DFT results

formula; symmetry; functional; direct absorption edge (α = 1 μm⁻¹) [eV]; computed absorption edge offset above Eg [eV]; direct absorption edge (α = 10 μm⁻¹) [eV]; coefficient of direct absorption for 589 nm light [per μm]; maximum theoretical PV efficiency for a 0.5-micrometer-thick absorber (direct absorption only) [%]
RbBe4(BO3)3; Pnma; r2SCAN shifted to the HSE06 gap; 7.57; 0.56; 8.84; 0.00; 0.0
NaPuWO4(SO4); I-4; r2SCAN shifted to the HSE06 gap; 3.28; 0.13; 5.69; 0.00; 1.5